Calculated properties

- RbTlO2 (R-3m, No. 166), conduction electrons: HSE06 + SOC 300 K Seebeck coefficient when doped to 1e+18 carriers per cubic centimeter -342 uV/K, 300 K Seebeck coefficient when doped to 1e+19 carriers per cubic centimeter -159 uV/K, 300 K Seebeck coefficient when doped to 1e+20 carriers per cubic centimeter -44 uV/K
- Sc2Se2S (Immm, No. 71): r2SCAN meta-GGA energy above hull (E_hull) 35 meV/atom, cohesion energy 5.22 eV per atom, ρ_calc 4.01 g/cm³
- NiGa2Al6 (P-62m, No. 189): r2SCAN meta-GGA Drude plasma frequency 6.57 eV, root-mean-square Fermi velocity 12.0 ×10⁵ m/s, ρ_0 × λ 14.1 ×10⁻¹⁶ Ω m², min. plasma freq. 5.25 eV, highest plasma frequency ω_p in any direction 8.62 eV, product of bulk resistivity and mean free path (ρ_0λ) along the optimal axis 8.39 ×10⁻¹⁶ Ω m²
- PbTi14Sn4TcO40 (P-1, No. 2): r2SCAN meta-GGA volume per atom 11.0 Å³ per atom